Simulation summary

NaLi$_{3}$(SO$_{4}$)$_{2}$ (P3, trigonal) was studied in r2SCAN meta-GGA, where its low-frequency dielectric constant equals 6.9.

Within r2SCAN+rVV10, LiHgSbS$_{3}$ (Cc, monoclinic) is found to have a low-frequency dielectric constant of 22.3.

Within r2SCAN+rVV10, 6R-PbI$_{2}$ (R$\bar{3}$m, rhombohedral) is found to have a low-frequency dielectric constant of 15.8. Experimentally, PbI2 (P-3m1) has a static permittivity of 20.8.

Within GGA-PBEsol, antifluorite Rb2S (Fm-3m) is found to have a low-frequency dielectric constant of 6.3.

Within GGA-PBE, InTaO$_{4}$ (Cmmm, orthorhombic) ((100) biaxial strain, ε = -1%) is found to have a low-frequency dielectric constant of 55.7.

Within GGA-PBE, K$_{2}$Ag$_{2}$GeSe$_{4}$ (Fddd, orthorhombic) (remark: doubtful) is found to have a low-frequency dielectric constant of 13.2.

Within PBE+D3(BJ), Al$_{2}$Se$_{2}$ClBr (Pmm2, orthorhombic) (under biaxial strain of +2.4% in the (001) plane, other dimensions fixed) is found to have a low-frequency dielectric constant of 25.3.

Within r2SCAN meta-GGA, RbLiHfTe$_{3}$ (Cmcm, orthorhombic) is found to have a low-frequency dielectric constant of 43.8.

alpha-GaPO4 (P3121) was studied in r2SCAN meta-GGA, where its low-frequency dielectric constant equals 5.6. Measurements on it find a static permittivity of 6.1 (alpha-quartz type, single crystal, in the basal plane, 298 K, unclamped, at 1 kHz).

CTiO$_{4}$ (F$\bar{4}$3m, cubic) was studied in GGA-PBEsol, where its low-frequency dielectric constant equals 7.8.

AlAs was studied in GGA-PBE, where its low-frequency dielectric constant equals 11.6. Experimentally, it has a static permittivity of 10.06 (300 K).

Within GGA-PBEsol, ScGaO$_{3}$ (R3c, rhombohedral) is found to have a low-frequency dielectric constant of 18.0.

Within DFT-LDA, PbFCl (F$\bar{4}$3m, cubic) (remark: doubtful) is found to have a low-frequency dielectric constant of 68.4.

CsI$_{3}$Cl$_{2}$ (Amm2, orthorhombic) was studied in r2SCAN+rVV10, where its low-frequency dielectric constant equals 8.2.

Within GGA-PBEsol, InGa$_{3}$P$_{4}$ (P$\bar{4}$m2, tetragonal) (remark: doubtful) is found to have a low-frequency dielectric constant of 13.4.

perovskite BaSnO$_{3}$ was studied in r2SCAN meta-GGA, where its low-frequency dielectric constant equals 18.3. When BaSnO3 (Pm-3m) is measured, the static permittivity is 18 (cubic perovskite).